| Formula | Case | Functional | Resistivity times mean free path, ρλ (in the basal plane) [10⁻¹⁶ Ω m²] | Resistivity times mean free path, ρλ (along c) [10⁻¹⁶ Ω m²] | Energy relative to the unstrained cell [meV/atom] | Uniaxial stress, positive in tension [GPa] |
|---|---|---|---|---|---|---|
| AlB2-type MgB₂ | ε_[0001] = -1.6%, uniaxial | DFT (PBE) | 8.697 | 9.904 | 2.171 | -4.665 |